First-principles data

1. La₁₂Co₇Al (R3̄, No. 148): r²SCAN compression modulus 28 GPa
2. AlNSBr3 (P21/c): r2SCAN+rVV10 average electron effective mass 13.00 m_e
3. BiRuIrTeSe2 (Pc): HSE06 with spin-orbit coupling HSE06+SOC band gap 0.66 eV, VBM spin splitting (HSE06) 115 meV, spin splitting at the bottom of the conduction band with the HSE06 hybrid functional 20 meV, HSE06 linear spin-splitting constant α_CBM 0.40 eV Å, HSE06 Rashba fraction of the CBM spin texture 32 %, HSE06 single-axis weight of the spin polarisation at the bottom of the conduction band 68 %
4. Sr₃CrTa₂O₉ (P3̄m1, No. 164): HSE magnitude of the largest Cr magnetic moment within atomic spheres 2.28 Bohr magnetons, magnitude of the largest Ta magnetic moment within atomic spheres 0.15 Bohr magnetons
5. Sc₄RhPt₃ (P4/mmm, No. 123): r²SCAN mean atoms-in-molecules (AIM) charge on Sc 1.66 e, mean atoms-in-molecules (AIM) charge on Rh -1.41 e, mean atoms-in-molecules (AIM) charge on Pt -1.74 e
6. SrSc2SiO6 (Pnma): r²SCAN mass per unit volume 4.18 g/cm³, ΔE vs. competing phases 52 meV per atom, cohesive energy 6.67 eV atom⁻¹
7. VRuPt₂ (P4/mmm, No. 123): r²SCAN compression modulus 266 GPa
8. Cr₂FeGaN (P4/mmm, No. 123), (001) plane strained biaxially by -1.2%: MACE-MPA-0 (machine-learned potential) total energy per atom referenced to zero strain 3.045 meV per atom, direction-averaged in-plane stress σip (positive for tension) -3.824 GPa
9. LaMoO4 (P4/nbm): r2SCAN+U and HSE06 wavenumber of the most intense infrared band 587 1/cm, integrated intensity of the strongest infrared absorption band 2207 km/mol, total infrared intensity 6801 km/mol, highest polar longitudinal optical phonon frequency 853 1/cm
10. AgIn₀.₂₃₃Sc₀.₇₆₇O₂ (R3̄m, No. 166), random mixed crystal: r²SCAN atomic volume 14.0 A^3/atom
11. CaMg₇Si₈O₂₄ (P1, No. 1): r²SCAN mass per unit volume 3.19 g/cm³, ΔE vs. competing phases 11 meV per atom, cohesive energy 6.08 eV atom⁻¹
12. Zr3RhPt2In2Al (Amm2): r²SCAN dNN(Rh–Al) 2.48 Å, dNN(Pt–Al) 2.67 Å, dNN(Rh–In) 2.72 Å, dNN(Zr–Pt) 2.77 Å
13. CaMgIn4S8 (R3m): r2SCAN shifted to the HSE06 gap calculated energy difference ΔE (absorption onset minus band gap) 0.42 eV, absorption threshold for vertical transitions at α = 10 μm⁻¹ 3.13 eV, α at 589 nm (direct transitions only) 1.7 per μm, ideal PCE at 0.5 μm absorber thickness (direct transitions only) 17.7 %
14. NaMnP (P4/nmm), at 600 K: r²SCAN κL along a in a single 100 nm grain 2.8 W/m-K, lattice thermal conductivity κL of an individual 100 nm crystallite along the b axis 2.8 W/m-K, intragrain lattice thermal conductivity along c for a grain size of 100 nm 1.1 W/m-K
15. Al₈SbAs₇ (F4̄3m, No. 216), Al vacancy migration, ion charge: 3, path: the easiest: r2SCAN on a learned potential's paths migration barrier Em 2.02 eV
16. OsGe₂ (C2/m, No. 12): vdW-DF3-opt2 formation energy per atom -0.06 eV atom⁻¹
17. AgGa₂Ge (P4/mmm, No. 123), cell parameters taken from MgGa₂Ge: GGA-PBEsol calculated energy gap 0.00 eV
18. Ge6SSe2Te3 (C2/m): GGA-PBEsol (remark: doubtful: the gap is so narrow that the bands may be crossed or inverted) calculated energy gap 0.09 eV
19. Fe₂CoRh₉ (P4/mmm, No. 123): r²SCAN mean atoms-in-molecules (AIM) charge on Fe 0.79 e, mean atoms-in-molecules (AIM) charge on Co 0.52 e, mean atoms-in-molecules (AIM) charge on Rh -0.23 e
20. CuAlTe₂(110)/cubic CdS(110) junction: r2SCAN+rVV10 with dielectric-dependent hybrid r2SCAN band edges band offset VBM(CuAlTe₂) − VBM(CdS) 1.80 eV
21. PrMg₂Ni₉ (R3̄m, No. 166): r²SCAN shear elastic modulus 67 GPa, Young's modulus 174 GPa
22. InSbSSe₂ (P3m1, No. 156): rev-vdW-DF2 calculated min. direct gap 0.428 eV
23. Sc₂SeS (R3̄m, No. 166): r²SCAN real part of the dielectric function at 633 nm -6.4, imaginary dielectric function ε2(633 nm) 7.1
24. WSi₂(110)–monolayer WSe₂ interface: r2SCAN+rVV10 work of separation without relaxation 0.652 J m-2, monolayer–substrate separation 2.915 Å, work function Φ of the contact 4.316 eV, E_vac(with sheet) − E_vac(without sheet) -0.194 eV
25. LuIr3B2 (P6/mmm): r²SCAN Drude plasma energy ħΩ_p 4.29 eV, √⟨v_F²⟩ 5.83 ×10⁵ m/s, ρ0λ product 16.6 ×10⁻¹⁶ Ω m², minimum plasma frequency 3.30 eV, ħω_p (max) 5.79 eV, product of bulk resistivity and mean free path (ρ0λ) along the optimal axis 9.77 ×10⁻¹⁶ Ω m²
26. AgCoO2 (P63/mmc): r²SCAN E_hull 0.0 meV per atom, cohesive energy 4.32 eV atom⁻¹, mass per unit volume 7.59 g/cm³
27. BaMn₂PSb (I4mm, No. 107), magnetic moments reversed on every other (110) plane: r²SCAN (remark: doubtful: it includes the strain energy of another functional's geometry) energy referenced to the solution from a ferromagnetic initial guess -128.0 meV per Mn atom
28. Zr₂Sn₂S₇Se (Pm, No. 6), two-dimensional crystal, layer count 2: r2SCAN+D3(BJ) energy of cleavage 0.32 J m-2
29. In₂SnTe (I4̄2d, No. 122): M06-SX calculated energy gap 0.38 eV
30. C₁₆H₃₂N₂O₉ (C2, No. 5): r2SCAN+rVV10 Vzz at the N nucleus -10.5 ×10²¹ V/m², N-site field-gradient asymmetry parameter 0.02, magnitude of e²qQ/h at the N site 5.19 MHz, maximum nitrogen nuclear quadrupole resonance (NQR) frequency 3.92 MHz
31. antiperovskite Sr₃PbO (Pm3̄m, No. 221): r2SCAN+rVV10 Bader volume averaged over Sr sites 20.5 Å³, Bader volume averaged over Pb sites 57.5 Å³, Bader volume averaged over O sites 16.9 Å³
32. YCrSbO₆ (Cc, No. 9): r2SCAN+U site magnetic moment (max.) 1.70 Bohr magnetons, magnetic polarization J 0.21 T, energetic preference for ferromagnetism over the lowest-lying alternative ordering 1 meV per magnetic atom